Calculated properties

DFT (PBEsol) run on In2ScN3 in P-3m1 finished: lowest optical phonon at the zone centre (negative if imaginary) = 107.5 cm⁻¹
DFT (r2SCAN) run on La2MgGeO6 in R-3, #148 finished: computed band gap = 4.88 eV
PBE+D3(BJ) run on poitevinite (H2CuSO5), nanosheet, 2 layers (remark: doubtful) finished: magnetic moment = 0.11 μB per atom
DFT (r2SCAN) run on SrLaFe2O6 in R-3, #148 finished: magnetic moment = 0.40 μB per atom
PET-OMat-S (machine-learned potential) run on tetragonal yttrium dicarbide in I4/mmm, #139, -3% uniaxial strain along [001], other dimensions held (remark: without LO-TO splitting) finished: highest zone-center phonon = 1693 cm⁻¹
DFT (r2SCAN) run on barium hafnium sulfide in P6_3/mmc, #194 finished: computed least direct gap = 0.48 eV
r²SCAN+rVV10 run on BiThTe in P4/nmm, #129 finished: formation energy = -1.09 eV per atom
a learned potential, harmonic, on a structure that the potential relaxed and DFT didn't run on Rb8Mn4F19 in Pm-3m, #221 finished: lowest optical phonon at Γ (negative if imaginary) by a learned potential = -60 cm⁻¹, highest phonon at Γ without the LO shift by a learned potential = 585 cm⁻¹, lowest phonon among the waves that double the cell (negative if imaginary) by a learned potential = -63 cm⁻¹, most imaginary phonon (negative, or 0 if there is none) by a learned potential = -63 cm⁻¹, top of the phonon spectrum by a learned potential = 616 cm⁻¹